Mo₃Co₃Al₂ (space group R32, rhombohedral), at 12 GPa; r2SCAN meta-GGA; lowest zone-centre optic mode frequency (negative when imaginary) 86.30 cm-1